First-principles data

LaRhAuSi$_{2}$ in I-4m2, #119 / r2SCAN / ⟨q$_{Bader}$⟩(La): 1.58 e / ⟨q$_{Bader}$⟩(Rh): -0.76 e / ⟨q$_{Bader}$⟩(Au): -1.02 e / ⟨q$_{Bader}$⟩(Si): 0.10 e
Rb$_{2}$BeO$_{2}$ in I4/mmm, #139, cell parameters taken from K$_{2}$BeO$_{2}$ / HSE06+BSE / E$_{b}$ (lowest direct exciton): 0.865 eV / index of refraction at 589 nm (excitons included): 1.782
Ca$_{4}$(CN$_{2}$)N$_{2}$ in Pnma, #62, interstitial Cu atom, at the allowed chemical potentials that minimize its formation energy / r2SCAN with HSE06 band edges (remark: further charges may be stable) / E$_{form}$ at the VBM (q = -3): 10.03 eV
A15 Mo3Al in Pm-3n / vdW-DF-cx / formation enthalpy: -0.2 eV atom⁻¹